Computed values

- Ca2MgS3 [P-3m1, no. 164]: r2SCAN volume of the conventional unit cell 127.3 Å³, number of formula units Z 1, volume per atom 21.21 Å³
- Bi3In4Sb [Pmma, no. 51]: PBE volume of the conventional unit cell 490.6 Å³, number of formula units Z 2, volume per atom 30.67 Å³
- BiIr2O6 [P-31m, no. 162]: MACE-MPA-0 (machine-learned potential) (remark: not the ground state) volume of the conventional unit cell (Z = 1) 120.9 Å³, volume per atom 13.44 Å³
- InRuZr [Cmcm, no. 63]: r2SCAN volume of the conventional unit cell (12 atoms) 229.1 Å³
- Al3Ga2PSb4 [R3m, no. 160]: HSE06 volume of the conventional unit cell (hexagonal axes) 818.5 Å³, number of formula units Z 3, volume per atom 27.28 Å³
- Al3As2Se [P-3m1]: SevenNet-l3i5 (machine-learned potential) volume of the conventional unit cell (Z = 1) 112.8 Å³
- CsF6Rb2Rh [R-3, no. 148]: r2SCAN volume of the conventional unit cell (hexagonal axes) 605.1 Å³, number of formula units Z 3, volume per atom 20.17 Å³
- NbO7Sr2Ta [Cm, no. 8]: MACE-MPA-0 (machine-learned potential) volume of the conventional unit cell 406.6 Å³, number of formula units Z 2, volume per atom 18.48 Å³